First-principles data

Compound & System & Theory & PM-state E$_{gap}$ (DMFT) [eV] & Mass renormalisation factor within DMFT & Sommerfeld constant per formula unit calculated within DMFT [mJ/(mol K²)] & Maximum single-axis long-lived local moment of the paramagnetic phase from DMFT [Bohr magnetons] & Maximum DMFT instantaneous local moment √⟨m_z²⟩ [Bohr magnetons] \\
\hline
full-Heusler ScCo$_2$Ge & j: 0.3, double counting: fixed, bands: pbesol, kelvin: 600 & PBEsol+DMFT at 600 K with J = 0.3 eV and a fixed double counting, paramagnetic & 0.0 & 1.52 & 26.8 & 0.28 & 1.31 \\